According to r²SCAN, La3As2Cl (space group #71) has a volume of 28.6 Å³ per atom. According to GGA-PBEsol, the (010) InGa2AsSb2 surface (space group #8) (d_slab = 8.6 Å) has a surface energy of 0.50 J/m². At the HSE06 level, LaAu6Si2 (space group P4/mmm) (+0.8% biaxial strain in the (001) plane) shows a volume of 18.7 Å³ per atom. At the r2SCAN+U+rVV10 level, Rb3Mn2Br7 (space group I4/mmm) shows a magnetic moment of 0.00 μB per atom. At the DD-RSH-CAM level, interstitial Mg in C (space group Fd-3m) (remark: further charges may be stable) shows a zero phonon line (electron capture at charge +2) of 3.08 eV, a relaxation energy (electron capture at charge +2) of 1.39 eV, a mean phonon energy (electron capture at charge +2) of 45 meV, a lower bound on the Huang Rhys factor (electron capture at charge +2) of 30.8, a classical barrier to nonradiative capture (electron capture at charge +2) of 0.52 eV and an emission peak if radiative (electron capture at charge +2) of 1.69 eV. At the HSE06 with spin–orbit coupling level, GaAs/AlAs0.25P0.75 on GaAs(110) shows an electron barrier from the first layer into the second of -0.133 eV, a hole barrier from the first layer into the second of 0.812 eV, a calculated first layer's gap of 1.304 eV and a calculated second layer's gap of 1.983 eV. At the r2SCAN+rVV10 level, Ag4SnBr6 (space group Cm) shows a mean Bader charge (Ag) of 0.53 e, a mean Bader charge (Sn) of 1.19 e and a mean Bader charge (Br) of -0.55 e. At the GGA-PBEsol level, Ta3Mo4 (space group #139) (using the Ta3V4 cell parameters) shows a density of states within about 0.2 eV of the Fermi level of 0.509 states/eV per atom.